DFT results

r2SCAN meta-GGA gives Ba3 Bi1 Na1 O6 [#167] a ratio of bulk to shear moduli (K/G) of 2.04, a longitudinal acoustic velocity of 4.59 km/s, a shear sound velocity of 2.50 km/s, an average sound speed v_avg of 2.78 km/s, a characteristic Debye temperature Θ of 320 K and a minimum lattice thermal conductivity of 0.80 W/(m·K).
DFT (PBEsol) predicts that Al1 Ga6 La1 [#123] has a ΔEf of -0.32 eV per atom.
r2SCAN meta-GGA gives Sc3HfZr [C2/m] a principal component of the electric field gradient at the hafnium site of 5.82 ×10²¹ V/m², an EFG asymmetry (Hf) of 0.94, a Hf NQCC (absolute value) of 475 MHz, a highest pure quadrupole resonance frequency of hafnium of 92.1 MHz, a principal component of the electric field gradient at the zirconium site of 6.25 ×10²¹ V/m² and an EFG asymmetry (Zr) of 0.58.
r2SCAN meta-GGA gives orthorhombic BIT [#41] an electron effective mass me* along the c direction of 1.0 mₑ and an a-axis electron effective mass of 1.3 mₑ.
r2SCAN+U+rVV10 gives PbMnInBr5 [C2/c] a principal component of the electric field gradient at the lead site of -15.2 ×10²¹ V/m², an EFG asymmetry (Pb) of 0.03, a principal component of the electric field gradient at the manganese site of -1.67 ×10²¹ V/m², an EFG asymmetry (Mn) of 0.47, a Mn NQCC (absolute value) of 13.3 MHz and a highest pure quadrupole resonance frequency of manganese of 3.84 MHz.
DFT (PBEsol) predicts that C5 Mo2 W1 Zr2 [#160] has a ΔEf of -0.31 eV per atom.
r2SCAN meta-GGA predicts that the 119Sn Mössbauer spectrum of SnNbSe2 [P-6m2] has an isomer shift (IS) at the Sn site relative to CaSnO3 or SnO2 of 3.12 mm/s, a QS(Sn) of -1.11 mm/s, a principal component of the electric field gradient at the tin site of 13.3 ×10²¹ V/m² and an EFG asymmetry (Sn) of 0.00.
r2SCAN shifted to the HSE06 gap predicts that Mg2 O4 Pd1 [#65] has an optical absorption edge at 1 μm⁻¹ (direct transitions only) of 3.91 eV, a calculated energy difference ΔE (absorption onset minus band gap) of 0.50 eV, an optical absorption edge at 10 μm⁻¹ (direct transitions only) of 4.08 eV, a direct-transition absorption coefficient α(589 nm) of 0.00 per μm and a limiting efficiency of a 0.5-micrometre-thick solar cell based on the direct absorption spectrum of 0.1 %.